Computed values

HSE06 run on Ba4GeSiS8 (Pmc2_1) finished: computed smallest direct gap = 3.57 eV, computed E_g^SOC = 3.56 eV
r2SCAN run on VUCsO6 (P2_1/c) finished: computed smallest direct gap = 2.43 eV, computed E_g^SOC = 2.06 eV
HSE06 run on BiSr2SbS5 (Cmc2_1) finished: computed smallest direct gap = 0.99 eV, computed E_g^SOC = 0.25 eV, computed smallest same-k valence-to-conduction gap with SOC = 0.93 eV
r2SCAN run on SnCaS2 (Pmn2_1) finished: computed smallest direct gap = 0.78 eV
HSE06 run on CeBaLiBr6 (P-31c) finished: computed smallest direct gap = 4.81 eV
HSE06 run on Mg2ZnS3 (Cc) finished: computed smallest direct gap = 4.16 eV
HSE06 run on InAgFr2Cl6 (Fm-3m) finished: computed smallest direct gap = 2.39 eV, computed E_g^SOC = 2.37 eV, computed smallest same-k valence-to-conduction gap with SOC = 2.37 eV
r2SCAN+rVV10 run on Sc2CaSe4 (Fd-3m) finished: computed smallest direct gap = 1.97 eV